{"formula": "monoclinic VNiIr", "sg": "Cm", "xc": "DFT-r2SCAN", "N(E_F) [per eV per atom]": 0.72}
{"formula": "tetragonal Mg3AuZn2", "sg": "P4/mmm", "xc": "DFT-HSE06", "remark": "doubtful: it includes the strain energy of another functional's geometry", "E_form [eV atom⁻¹]": -0.24}